DFT results

graphite (carbon) (space group P6_3/mmc, No. 194) (+3% shear strain between [1-100] and [11-20]) was studied in hybrid DFT (HSE06), where its calculated band gap equals 0.00 eV. Experiment gives unstrained C (graphite, P63/mmc) a band gap of 0.0 eV (0 K).
LiCuCo4O8 (space group F-43m, No. 216) was studied in DFT (r2SCAN), where its largest atomic moment equals 0.54 μB, its magnetisation equals 0.18 T and its size of the spin polarisation at Fermi level equals 100 %.